Simulation summary

r2SCAN meta-GGA run on CaSn (space group I4/mmm) finished: wavelength (dip in reflectance) = 390 nm, reflectance (dip in reflectance) = 45 %
r2SCAN meta-GGA run on AlCoLa3S7 (space group P6_3), (10-10) facet, outermost layer S, subsurface LaS, from the bulk band edges finished: surface ionization energy = 5.44 eV
r²SCAN + spin-orbit coupling run on NaBC6H3F5 (space group P21), holes finished: highest power factor over relaxation time (300 K) = 13 ×10¹⁰ W/(m K² s), highest power factor over relaxation time (600 K) = 16 ×10¹⁰ W/(m K² s), highest power factor over relaxation time (900 K) = 15 ×10¹⁰ W/(m K² s)
r2SCAN meta-GGA run on Zr5Si2As (space group I4/mcm) finished: nearest neighbours (Si–Si) = 2.53 Å, nearest neighbours (Zr–Si) = 2.74 Å, nearest neighbours (Zr–As) = 2.91 Å
r²SCAN+rVV10 run on KAgBeCl4 (space group P21/m) finished: mean electron effective mass = 0.50 electron masses
r2SCAN meta-GGA run on AmTh3O8 (space group R-3m) finished: electrons per atom (filled shells, Th 6d) = 1.3, band centre from the valence band top (filled shells, Th 6d) = -3.76 eV, electrons per atom (filled shells, Th 5f) = 0.6, band centre from the valence band top (filled shells, Th 5f) = -2.45 eV, electrons per atom (filled shells, Am 6d) = 1.3, band centre from the valence band top (filled shells, Am 6d) = -3.59 eV
r2SCAN meta-GGA run on NiNdSb2 (space group P4/nmm), (1 0 2) facet, nonmagnetic calculation finished: surface energy = 0.91 J/m²
r2SCAN meta-GGA run on V3GaZn2O11 (space group P-1) finished: theoretical least direct gap = 2.95 eV